Computed values

According to r²SCAN, Ga<sub>2</sub>Al<sub>4</sub>O<sub>9</sub> (P-3c1) has an E<sub>ST</sub> (hole) of 0.82 eV and an ε<sub>STH</sub> − ε<sub>VBM</sub> of 2.33 eV.
At the r²SCAN+rVV10 level, NaC<sub>6</sub>H<sub>3</sub>O<sub>5</sub>N<sub>2</sub>·H<sub>2</sub>O (C2) (remark: no self-trapped carrier was found) shows an E<sub>ST</sub> (hole) of 0.00 eV.